Within SevenNet-0 (machine-learned potential), ZnY2SnN4 (space group I-42m) is found to have a cell volume V of 262.2 Å³, a number of formula units Z of 2 and a volume per atom of 16.39 Å³.

Al5P3As2 (space group I-4m2) was studied in GGA-PBE, where its cell volume V equals 437.8 Å³ and its number of atoms in the cell equals 20.

monoclinic MoGeAs (space group C2/m) was studied in r²SCAN, where its cell volume equals 202.3 Å³ and its number of atoms in the cell equals 12.

Within PET-OMat-S (machine-learned potential), orthorhombic NbTiMoN₃ (space group Amm2) is found to have a unit cell volume (Z = 2) of 123.9 Å³.